PET-OMat-S (machine-learned potential) run on arsenopyrite-type AsFeTe finished: unit cell volume = 217.7 Å³, number of formula units Z = 4
r²SCAN+U run on CuNbO3 in No. 161 finished: unit cell volume (hexagonal axes, Z = 6) = 335.1 Å³
B1WC run on Be3STe3Zn in No. 160 finished: unit cell volume (hexagonal axes) = 508.4 Å³, number of formula units Z = 3
mBEEF run on AsCd2CsRbSb in No. 44 finished: unit cell volume (24 atoms) = 821.6 Å³
PET-MAD-S 1.6 (machine-learned potential) run on Sc2Te in P63/mmc finished: unit cell volume (6 atoms) = 158.2 Å³
r2SCAN run on F4O2Rb2Te in No. 87 (remark: doubtful: two programs disagree under PBEsol) finished: unit cell volume = 340.8 Å³, number of formula units Z = 2, volume per atom = 18.93 Å³
PBEsol run on BiNaO6Pb2 in No. 99 finished: unit cell volume = 157.6 Å³, number of atoms in the cell = 10
PET-OMAD-S (machine-learned potential) run on Pb3S5TeZn3 in No. 156 finished: unit cell volume = 326.9 Å³, number of formula units Z = 1
PBEsol run on Rh2Si2U in No. 139 finished: unit cell volume = 157.2 Å³, number of formula units Z = 2
r²SCAN+rVV10 run on Co3Mn4SiO13(OH)3 in P1 finished: unit cell volume = 214.1 Å³, number of atoms in the cell = 27, volume per atom = 7.930 Å³
BLYP run on BH4Li in No. 62 (remark: it relaxed far from the starting structure) finished: unit cell volume = 227.5 Å³, number of formula units Z = 4, volume per atom = 9.480 Å³
MACE-MPA-0 (machine-learned potential) run on YWO4 in Cmmm finished: unit cell volume = 163.7 Å³, number of formula units Z = 2
r²SCAN+rVV10 run on NiBO3 in R-3c finished: unit cell volume (hexagonal axes) = 243.6 Å³, number of formula units Z = 6
r²SCAN+D3(BJ)-ATM run on sulphotsumoite (Bi3STe2) finished: unit cell volume = 389.8 Å³, number of atoms in the cell = 12
MACE-MPA-0 (machine-learned potential) run on Ca3O4Pt in No. 139 finished: unit cell volume (Z = 2) = 229.9 Å³
PBEsol run on BLaN2 in No. 2 finished: unit cell volume (Z = 6) = 297.5 Å³, volume per atom = 12.40 Å³